PBEsol+U gives the (001) face of MgV₂O₆ (magnesium metavanadate) (C2/c) (8.1 Å thick film) (remark: doubtful: it includes the strain energy of another functional's geometry) an E_surf of 0.9 J m⁻².